Calculated properties

TaB2 (Pmmn) | BEEF-vdW | unit-cell volume 63.13 Å³ | number of formula units Z 2 | volume per atom 10.52 Å³
cubic Co$_{9}$S$_{8}$ (No. 225) | PET-OMat-S (machine-learned potential) | cell volume V 949.8 Å³ | number of atoms in the cell 68 | volume per atom 13.97 Å³
orthorhombic Al$_{2}$CuZnPd$_{4}$ (No. 65) | DFT-PBEsol | unit-cell volume (16 atoms) 218.0 Å³
hexagonal NiTaP (No. 187) | rSCAN | unit-cell volume (Z = 1) 39.60 Å³
spinel Co$_{2}$ZnO$_{4}$ | DFT-r2SCAN | conventional cell volume (Z = 8) 523.6 Å³ | volume per atom 9.350 Å³
monoclinic PtHf$_{2}$Se$_{4}$S$_{2}$ (No. 8) | PET-OMat-S+D3(BJ) (machine-learned potential) | cell volume (18 atoms) 400.3 Å³
tetragonal Ir$_{2}$HfMg$_{2}$ (No. 139) | DFT-r2SCAN | conventional cell volume 168.7 Å³ | number of atoms in the cell 10 | volume per atom 16.87 Å³
monoclinic Ag$_{4}$KCsRb$_{2}$S$_{4}$ (No. 12) | HISS | volume of the unit cell 657.5 Å³ | number of formula units Z 2
trigonal NbHfCN (No. 156) | DFT-r2SCAN | volume of the unit cell (4 atoms) 45.81 Å³ | volume per atom 11.45 Å³
trigonal ZnCdNCl (No. 156) | DFT (LDA) | unit-cell volume 74.12 Å³ | number of atoms in the cell 4
tetragonal HgCdGeSiP$_{4}$ (No. 82) | BEEF-vdW | unit cell volume 362.6 Å³ | number of formula units Z 2
Ag2TeO3 (C2/m) | DFT-PBEsol | unit cell volume (Z = 4) 440.1 Å³ | volume per atom 18.34 Å³